Crystal	Functional	Remark	Result
molybdenum disilicide (110) [I4/mmm] covered by YRh$_2$(111) [Fd$\bar{3}$m]	r2SCAN+rVV10	-	work of separation 3.50 J/m²; shortest distance across 2.37 Å; contact potential -0.79 eV
PrHg(110) [Pm$\bar{3}$m] covered by Nb$_5$B$_6$(010) [Cmmm]	r2SCAN+rVV10	-	work of separation 3.14 J/m²; shortest distance across 2.85 Å; contact potential 0.72 eV
nickel(111)/molybdenum mononitride (10$\bar{1}$0) (δ-MoN structure) stack	r2SCAN+rVV10	-	work of separation 3.01 J/m²; work of adhesion (at most twice the metal's surface energy) 3.01 J/m²; contact angle 77.5 degrees; spacing 1.61 Å
Fm-3m ScS(100) on P63mc BeO(10-10)	r2SCAN+rVV10	this method failed a lab check: work of separation	work of separation 0.523 J/m²
nickel monoaluminide (110)/Al-terminated Ta$_2$AlC(0001) (211 MAX structure) stack	r2SCAN+rVV10	-	work of separation 3.25 J/m²; work of adhesion (at most twice the metal's surface energy) 3.25 J/m²; spacing 2.20 Å
lithium fluoride (100) [Fm$\bar{3}$m] covered by AlInP$_2$(001) [P$\bar{4}$m2] [zincblende (100)]	r2SCAN+rVV10	-	work of separation 0.397 J/m²; shortest distance across 2.39 Å; interface dipole 1.11 eV
C2/m TaSb2(001) on R-3 CaPtF6(01-12)	r2SCAN+rVV10	this method failed a lab check: work of separation	work of separation 3.09 J/m²
boron arsenide (110) [F$\bar{4}$3m] covered by potassium iodide (100) [Fm$\bar{3}$m]	r2SCAN+rVV10	-	work of separation 0.27 J/m²; shortest distance across 3.39 Å; interface dipole -0.41 eV
Cd(0001) on WC-ended W2C(110) (ζ-Fe2N structure)	r2SCAN+rVV10	-	work of separation 2.07 J/m²; work of adhesion (at most twice the metal's surface energy) 0.919 J/m²; contact angle 0 degrees; spacing 1.87 Å
CuAl(11$\bar{2}$) [C2/m] covered by tin(100) [I4$_1$/amd], fit 3	r2SCAN+rVV10	-	work of separation 1.58 J/m²; shortest distance across 2.58 Å; contact potential -0.308 eV
LaRh$_2$(111) [Fd$\bar{3}$m] covered by magnesium(0001) [P6$_3$/mmc]	r2SCAN+rVV10	-	work of separation 1.95 J/m²; shortest distance across 2.71 Å; contact potential 0.800 eV
Fm-3m ZrO2(110) on Pm-3m BaSnO3(110)	r2SCAN+rVV10	-	work of separation 1.75 J/m²; shortest distance across 1.98 Å; interface dipole -0.614 eV
P-6m2 MoC(11-20) on R-3 CaPtF6(01-12)	r2SCAN+rVV10	this method failed a lab check: work of separation	work of separation 2.32 J/m²
CuAu(101)/N-terminated ditantalum nitride (0001) (ε-Fe2N structure) stack	r2SCAN+rVV10	-	work of separation 1.74 J/m²; work of adhesion (at most twice the metal's surface energy) 1.74 J/m²; contact angle 76 degrees; spacing 1.73 Å
yttrium fluoride (101) [Pnma] covered by zirconium monogermanide (001) [Pnma]	r2SCAN+rVV10	this method failed a lab check: work of separation	work of separation 0.79 J/m²
palladium(001)/tin dioxide (100) (rutile structure) stack	r2SCAN+rVV10	this method failed a lab check: a work of adhesion's change between two substrates	work of separation 1.44 J/m²; work of adhesion (at most twice the metal's surface energy) 1.44 J/m²; contact angle 108 degrees